Values from experiment

As measured, Ir2Th (C15, Fd-3m, 24 atoms per cell) is found to have a conventional cell volume of 450.2 Å³.